DFT results

## BeZnCd2S2Se2 (space group Pm)
r2SCAN results
energy of formation: -0.87 eV per atom

## CsLi₂N (space group P1)
PBEsol+SOC results
energy of formation: -0.15 eV per atom

## Co₃O₅F (space group Pmn2₁)
r²SCAN+U results
energy of formation: -1.07 eV per atom

## ScMgPdZn (space group F4̄3m)
r2SCAN results
energy of formation: -0.56 eV per atom

## MgHgZn₄Te₆ (space group P3m1)
LDA results
energy of formation: -0.41 eV per atom

## cadmium(II) bromide (space group Fm3̄m)
PBEsol results
energy of formation: -0.72 eV per atom
measured: CdBr2 (R-3m): formation enthalpy -314.8 kJ/mol (298 K)

## (NH₄)₂CdNi(SCN)₆ (space group P2₁/c)
r²SCAN+rVV10 results
energy of formation: -0.07 eV per atom

## CsSrRu₄As₄ (space group P4/mmm)
r²SCAN+rVV10 results
energy of formation: -0.63 eV per atom

## Rb₂SCl₆ (space group Fm3̄m)
PBEsol results
energy of formation: -1.12 eV per atom

## Ti₃V₃C₂N₄ (space group P3m1)
HSE06 results
energy of formation: -1.24 eV per atom

## ordered Hf₀.₂Ti₀.₈Se₂ (space group P3̄m1)
N12 results
remark: doubtful: it includes the strain energy of another functional's geometry
energy of formation: -1.07 eV per atom

## Ag₂NCl₃ (space group C2/m)
r²SCAN+rVV10 results
energy of formation: -0.51 eV per atom